Calculated properties

W7TeO24 (P1) by DFT-r2SCAN -> energy of formation -2.13 eV/atom
Ba2TiTe4 (P21/m, #11) by r²SCAN+rVV10 -> bulk over shear modulus 2.40, longitudinal sound speed 2.77 km/s, transverse sound speed 1.44 km/s, mean sound speed 1.61 km/s, Debye temperature 143 K, minimum lattice thermal conductivity 0.28 W/(m K)
Ca2LaZn3 (Cmmm, #65) by DFT-r2SCAN -> field gradient Vzz (La) -0.90 ×10²¹ V/m², field gradient's asymmetry (La) 0.72, quadrupole coupling size (La) 4.47 MHz, highest NQR line (La) 0.905 MHz
YCuSTe (R-3m, #166) by PET-OMAD-S (machine-learned potential) -> volume 22.9 Å³/atom
ReMoSe4 (Cmm2, #35) by SCAN+rVV10 -> volume 20.8 Å³/atom
TiMnGaC (P-3m1, #164) by DFT-r2SCAN -> nearest neighbours (Mn–C) 2.01 Å, nearest neighbours (Ti–C) 2.09 Å, nearest neighbours (Mn–Ga) 2.69 Å
P-6m2 MoP(0001)/Fm-3m CeO2(111) stack by r²SCAN+rVV10 -> shortest distance across 2.00 Å, interface dipole -0.317 eV
Zr2GaGe3 (Amm2, #38) by DFT-r2SCAN -> highest phonon energy 32 meV
Sr2AuSn (P4/mmm, #123) by DFT-r2SCAN -> unscreened plasma energy of free electrons 4.95 eV, least unscreened plasma energy over polarisations 2.76 eV, lowest plasmon 10.94 eV, plasmonic quality −ε1/ε2 at 633 nm 0.24, sunlight absorbed by an opaque piece 37 %, daylight through a 10 nm film 36 %
Pd4Pt4Te (I4/mmm) by DFT-r2SCAN -> absorption of a small sphere in water (400 to 700 nm) 14 μm²/μm³, absorption of a small sphere in water (700 to 1350 nm) 2.6 μm²/μm³
C14H14CoN2O4 (P-1, #2) by r²SCAN+rVV10 shifted to the HSE06 gap -> refractive index at 589 nm (at 42° from a) 1.56, refractive index at 589 nm (at 50° from b) 1.80, refractive index at 589 nm (at 46° from c) 2.06
C5H8CuO5 (P21/c) by r²SCAN+rVV10 -> elastic constant (C46) -9.5 GPa